First-principles data

Within DFT (r2SCAN), Y2Co3Al (P63/mmc) is found to have a μ0M of 0.46 T and a spin polarisation at the Fermi level of -57 %.

Os2Ge3 (Pbcn, orthorhombic) was studied in r2SCAN shifted to the HSE06 gap, where its a-axis refractive index at 589 nm equals 6.20, its RI at 589 nm (along b) equals 6.32 and its nc(589 nm) equals 5.69.

RuPd2NiSi4 (Pm) was studied in DFT (r2SCAN), where its ρ equals 7.349 g cm⁻³, its average nearest-neighbour interatomic distance equals 2.380 Å, its lattice parameter a equals 5.560 Å, its unit-cell parameter b equals 3.156 Å, its cell parameter along the c axis equals 6.244 Å and its β (conventional cell) equals 90.28 deg.

Within DFT (r2SCAN), AgCrTeF2 (P4/mmm) (remark: metallic, and in good metals electrons carry most of the heat) is found to have a B/G of 2.05, a longitudinal acoustic velocity of 4.48 km/s, a shear wave velocity of 2.44 km/s, an average sound speed v_avg of 2.72 km/s, a characteristic Debye temperature Θ of 309 K and a glass limit of κ_lat of 0.76 W/(m K).